| formula | symmetry | method | result |
|---|---|---|---|
| intermetallic VFe₂Sn₂Pb | Cmmm | DFT (r2SCAN) | unit cell volume 236.2 Å³; number of formula units Z 2 |
| Ag₃InGeO₅ | Pna2₁ | DFT (r2SCAN) | unit cell volume 600.8 Å³; number of atoms in the cell 40 |